La2PdH3O2 (space group C2/m) / r2SCAN meta-GGA / volume of the unit cell: 435.2 Å³ / number of formula units Z: 4 / volume per atom: 13.60 Å³
Ruddlesden-Popper Ba2SnO4 (space group I4/mmm) / DFT (PBEsol) / volume of the unit cell: 228.0 Å³ / number of formula units Z: 2 / volume per atom: 16.29 Å³